{"formula": "CuBe", "sg": "P213", "xc": "PBEsol with the coupling to phonons", "Sommerfeld constant γ [mJ/(mol K²)]": 2.37}
{"formula": "Ca3Al2GeAs", "sg": "Imm2", "xc": "PBEsol with the coupling to phonons", "Sommerfeld constant γ [mJ/(mol K²)]": 18.69}
{"formula": "CuAl5", "sg": "P4/mmm", "xc": "PBEsol with the coupling to phonons", "Sommerfeld constant γ [mJ/(mol K²)]": 7.63}
{"formula": "Nb5C4N", "sg": "C2/m", "xc": "PBEsol with the coupling to phonons", "Sommerfeld constant γ [mJ/(mol K²)]": 17.62}